monoclinic Al2Cu2SeS3 (space group C2) by HSE => mean distance from the Cu site to its 4 nearest neighbours 2.364 Å